| Compound | Symmetry | Theory | Remark | Result |
|---|---|---|---|---|
| Ni₃Pt₁₂Zn | P4/mmm, no. 123 | r2SCAN meta-GGA | - | ΔH_f -0.2 eV/atom |
| CrWO₄ | Cmmm, no. 65 | r²SCAN+U | - | magnitude of the spin contribution to the chromium magnetic moment in the presence of SOC 2.47 μ_B; magnitude of the spin contribution to the tungsten magnetic moment in the presence of SOC 0.48 μ_B; net spin moment with SOC 3.98 μB per formula unit |
| SrNiRhCu | R3m | r2SCAN meta-GGA | - | orbital-resolved DOS at E_F for Sr 4d (eV⁻¹ per Sr atom) 0.096; orbital-resolved DOS at E_F for Ni 3d (eV⁻¹ per Ni atom) 0.89; orbital-resolved DOS at E_F for Rh 4d (eV⁻¹ per Rh atom) 0.87; orbital-resolved DOS at E_F for Cu 3d (eV⁻¹ per Cu atom) 0.23 |
| Fe₂GeO₅ | P1̄, no. 2 | r²SCAN+U | - | 24 component of the elastic stiffness tensor in Voigt notation -4.7 GPa; 25 component of the elastic stiffness tensor in Voigt notation -5.0 GPa; 26 component of the elastic stiffness tensor in Voigt notation -5.1 GPa; 34 component of the elastic stiffness tensor in Voigt notation 7.9 GPa; 35 component of the elastic stiffness tensor in Voigt notation -15.2 GPa; 36 component of the elastic stiffness tensor in Voigt notation -2.2 GPa |
| BaRhSbO₆ | P312, no. 149 | r2SCAN meta-GGA | - | ΔH_f -1.7 eV/atom |
| Ba₂CoB₆O₁₂ | R3̄, no. 148 | r²SCAN+U | - | modulus of rigidity (G) 32.5 GPa; Young's modulus E 84.5 GPa; Poisson's coefficient ν 0.30; D_calc 4.07 g/cc; B 64.0 GPa; elastic anisotropy index Aᵁ 3.6 |
| ZnAl₄P₄S | R3m, no. 160 | HSE06 hybrid DFT | - | calculated E_g (direct) 3.185 eV |
| a-P₉Se₉₁ (at.%) | - | r²SCAN+rVV10 | a learned potential made the glass; this method failed its lab check; its conductivities tend to be low | Allen-Feldman thermal conductivity at 100 K 0.126 W/m-K; Allen-Feldman thermal conductivity at 150 K 0.131 W/m-K; Allen-Feldman thermal conductivity at 200 K 0.134 W/m-K; Allen-Feldman thermal conductivity at 250 K 0.135 W/m-K; Allen-Feldman thermal conductivity at 400 K 0.136 W/m-K; Allen-Feldman thermal conductivity at 500 K 0.136 W/m-K |